orthorhombic HgK2Cl4 in Cmmm by r²SCAN+rVV10 => net spin moment 0.0 Bohr magnetons per atom
vacancy-ordered double perovskite ZrRb2Cl6 in Fm-3m, neutral interstitial hydrogen atom, 36-atom cell, from the pure elements by DFT-PBEsol => formation enthalpy 2.1 eV
Cu2Sb-type AlMnGe in P4/nmm, at 10 GPa by PET-OMat-S (machine-learned potential) (remark: without LO-TO splitting) => highest optical phonon frequency at Γ 371 cm-1
orthorhombic V4CaO10 in Pmm2 by r²SCAN+U and HSE06 (remark: signs depend on the cell's orientation) => d15 coefficient 1.6 pC/N, d24 coefficient -7.7 pC/N, d31 coefficient 0.6 pC/N, d32 coefficient -1.1 pC/N, d33 coefficient 3.0 pC/N
monoclinic ordered Hf2.5Zr0.5C2 in C2/m by DFT-r2SCAN => formation energy per atom -0.8 eV/atom
monoclinic Y2CaTe2Se2 in P2/m, at 600 K by r²SCAN+rVV10 => cubic anharmonic force as a percentage of the harmonic force at classical thermal displacements 27, four-phonon scattering as a percentage of all scattering of heat-carrying phonons 12, coherences' conductivity κ_C as a percentage of total lattice thermal conductivity 8
Sn5Se6 in C2/m, (110) surface by r²SCAN+rVV10 => surface energy per unit area 0.3 J m-2
triclinic C22H10O4 in P-1 by r²SCAN+rVV10 => ΔE_hull 242 meV/atom, cohesive energy of the solid 5.81 eV/atom, theoretical density 1.57 g/cm³
monoclinic ordered GaP0.5Sb0.5 in C2/m by DFT-HSE06 => lowest Γ-point phonon frequency excluding acoustic modes (imaginary reported as negative) 58.32 cm-1
orthorhombic CuPtCo in Imm2 by DFT-r2SCAN => volume per atom 13 Å³ per atom
ScHf2ZrN4 in P2/m by DFT-r2SCAN => shear modulus G 177 GPa, elastic modulus 432 GPa, Poisson's ratio σ 0.22, theoretical density 9.79 g/cm³, hydrostatic bulk modulus 258 GPa, universal anisotropy 0.13
tetragonal BeHgTe2 in I-42d by r²SCAN+rVV10 => theoretical density 6.94 g/cm³, E_compound − E_competing phases 13 meV/atom, cohesive energy of the solid 2.69 eV/atom
monoclinic OsTl2KBr8 in P2/m by DFT-HSE06 => theoretical direct band gap 0.35 eV
tetragonal In4CuNi in P4/mmm, (101) facet, 7.1 Å film by DFT-PBEsol => surface energy per unit area 0.9 J m-2
hexagonal Ir12La2P7 in P-6 by DFT-r2SCAN => interband ε_2 at 0.5 eV 44, interband ε_2 at 0.75 eV 23, interband ε_2 at 1 eV 19, interband ε_2 at 1.25 eV 25, interband ε_2 at 1.5 eV 21, interband ε_2 at 2 eV 19
AuGa in Pnma by DFT-r2SCAN => interband ε_2 at 0.5 eV 60, interband ε_2 at 0.75 eV 47, interband ε_2 at 1 eV 46, interband ε_2 at 1.25 eV 43, interband ε_2 at 1.5 eV 48, interband ε_2 at 2 eV 32
cubic NiCr3 in Pm-3n by DFT-r2SCAN => wavelength at the reflectance minimum 660 nm, reflectivity at the dip 55 %
Cr2Cu4Al5In3 in C2 by DFT-PBEsol => DOS within ~0.4 eV of E_F 0.434 states/eV per atom, spin polarization P close to the Fermi level -17.40 %, highest spin moment of any atom 2.648 μ_B
cubic FeMnTaTi in F-43m by DFT-r2SCAN => volume per atom 13 Å³ per atom
trigonal IrTeF in P3m1 by rev-vdW-DF2 => volume per atom 19 Å³ per atom
KAgCmTe3 in Cmcm by r²SCAN+rVV10 => volume per atom 32 Å³ per atom
triclinic AsTeS2 in P1 by r²SCAN+rVV10 => effective mass of electrons in the layer plane 1.7 m_e, DOS effective mass m_d* of the conduction band 0.75 m_e, conduction band effective density of states N_c at 300 K 1.6e+19 per cm³, spacing of the two lowest CBs 0.40 eV, m_h 0.66 m_e, in-plane hole effective mass m*_h,∥ 2.0 m_e
HgTi2O5 in Cmcm by DFT-HSE06 => formation energy per atom -2.4 eV/atom
Li2PbMgCl6 in R3 by DFT-r2SCAN => m_e* 1.20 m_e